First-principles data

Formula & Symmetry & System & Theory & Remark & Result \\
\hline
barium magnesium oxide (BaMgO$_{2}$) & No. 129 & p-type conduction & HSE06 with spin–orbit coupling & - & Seebeck coefficient S at T = 300 K and doping concentration 1e+18 cm⁻³ 776 μV/K; Seebeck coefficient S at T = 300 K and doping concentration 1e+19 cm⁻³ 577 μV/K; Seebeck coefficient S at T = 300 K and doping concentration 1e+20 cm⁻³ 379 μV/K; Seebeck coefficient S at T = 300 K and doping concentration 1e+21 cm⁻³ 180 μV/K \\
trirutile-type MgTa$_{2}$O$_{6}$ & - & missing Ta atom ($\mathrm{V_{Ta}}$), Δμ at the growth limit of lowest defect ΔH$_{f}$ & r2SCAN with HSE06 band edges & - & formation energy in the -5 charge state with the Fermi level at the valence band maximum 15.35 eV \\
CrN(100) [Fm-3m]/InP(100) [F-43m] interface & - & - & r2SCAN+rVV10 with HSE06 band edges & - & valence band step from InP to CrN -0.04 eV; conduction band step from InP to CrN 0.19 eV \\
silver copper manganese oxide (Ag$_{2}$CuMnO$_{4}$) & No. 10 & - & r2SCAN+U & - & calculated minimum direct energy gap 0.45 eV \\
CrSb$_{2}$O$_{2}$Se$_{3}$ & No. 139 & - & r2SCAN meta-GGA & - & calculated density 6.54 g/cm^3 \\
nickel manganese oxide (NiMn$_{2}$O$_{8}$) & No. 147 & - & r2SCAN+U+rVV10 & - & ΔH$_{f}$ -0.88 eV/atom \\
LiNiO$_{6}$I & No. 149 & - & DFT (PBEsol) & doubtful & average high-frequency dielectric constant 6.409; long-wavelength index of refraction (isotropic average) 2.532 \\
C$_{3}$HClTe$_{3}$ & No. 14 & P = 2 GPa & r2SCAN+rVV10+SOC & - & harmonic average of the effective mass of holes over crystal directions 1.200 m_e \\
NiSn$_{2}$ intermetallic & No. 2 & - & r2SCAN meta-GGA & - & EFG V$_{zz}$ (Ni) -2.40 ×10²¹ V/m²; quadrupole asymmetry parameter for nickel 0.13; absolute value of eQV_zz/h at the nickel nucleus 9.40 MHz; highest NQR transition frequency for Ni 4.72 MHz \\
lanthanum protactinium vanadium oxide (LaPaV$_{2}$O$_{8}$) & No. 82 & - & r2SCAN meta-GGA & - & VB effective density of states at 300 K 5e+20 per cm³; separation of the two highest valence bands in the VBM spin channel 0.48 eV; magnitude of the VBM offset between spin channels 2.77 eV \\
Ti3ZnIn & C2/m & - & r2SCAN meta-GGA & - & calculated band gap 0.00 eV \\
Na$_{2}$Co(SeO$_{4}$)$_{2}$ & No. 2 & - & r2SCAN+U & - & ΔH$_{f}$ -1.29 eV/atom \\
Sc$_{3}$AsSe$_{2}$ & No. 71 & - & r2SCAN meta-GGA & - & volume-normalized absorption cross section of a small nanosphere in water (400–700 nm) 13 μm²/μm³; volume-normalized absorption cross section of a small nanosphere in water (700–1350 nm) 23 μm²/μm³ \\
half-Heusler TiCoAs & - & - & r2SCAN meta-GGA & - & bulk modulus K 177 GPa \\
Y4ScTe5 & I4/mmm & - & r2SCAN+rVV10 & - & ΔH$_{f}$ -1.49 eV/atom \\
strontium manganese niobium oxide (Sr$_{3}$Mn$_{2}$NbO$_{9}$) & No. 164 & - & r2SCAN+U & - & ab-plane hole mass 0.49 m_e; hole effective mass along [001] 0.40 m_e \\